## YZrCu₃ intermetallic [Cmcm]
DFT (r2SCAN) results
site moments (Zr): 0.13 μB

## Rb₃Ag₂NiCl₈ (rubidium silver nickel chloride) [P3̄m1]
r²SCAN+U+rVV10 results
site moments (Ag): -0.12 μB
site moments (Ni): 1.51 μB

## CrSnSe₃ (chromium tin selenide) [R3̄]
r²SCAN+rVV10 results
site moments (Cr): 2.98 μB
site moments (Sn): 0.03 μB
site moments (Se): -0.09 μB

## CuV4S8 [F-43m]
DFT (r2SCAN) results
site moments (Cu): -0.18 μB
site moments (V): 1.30 μB

## Sc3MgCo [P21/m]
DFT (r2SCAN) results
site moments (Co): 1.17 μB

## Ti₃Zn₂N (titanium zinc nitride) [P4₁32]
DFT (r2SCAN) results
site moments (Ti): 0.46 μB
site moments (N): -0.06 μB

## Ti4NiGa3 [Pmm2]
DFT (r2SCAN) results
site moments (Ni): 0.29 μB

## Fe3Pt2 [I4/mmm]
DFT (r2SCAN) results
site moments (Pt): 0.43 μB

## Ba₂Sr₅Bi₃O₂ (barium strontium bismuth oxide) [I4/mmm]
r²SCAN+rVV10 results
site moments (Ba): 0.10 μB

## Cs₂PuF₆ (cesium plutonium fluoride) [P3̄m1]
DFT (r2SCAN) results
site moments (Pu): 3.51 μB

## Cs₂VOF₄·H₂O [C2/c]
r²SCAN+U results
site moments (V): 0.74 μB

## Pd6PtAg2 [C2/m]
DFT (r2SCAN) results
site moments (Pt): 0.43 μB

## CsCe₂Cl₆ (cesium cerium chloride) [P3̄1m]
r²SCAN+U results
site moments (Ce): 1.38 μB

## W₂Co₃Pt₄ intermetallic [C2/m]
DFT (r2SCAN) results
site moments (W): -0.20 μB

## In₃MoO₇ (indium molybdenum oxide) [P2₁]
r²SCAN+U results
site moments (Mo): 0.48 μB

## K₃Y₂PaTe₆ (potassium yttrium protactinium telluride) [C2/m]
r²SCAN+rVV10 results
site moments (Y): 0.06 μB
site moments (Pa): 1.46 μB